First-principles data

* monoclinic Al1 Bi2 Ga1 O6 (No. 8): r2SCAN meta-GGA (remark: doubtful: the cell and its end members may not have kept one structure) energy of mixing from BiGaO3 and BiAlO3 in the Cm structure 3.327 meV/atom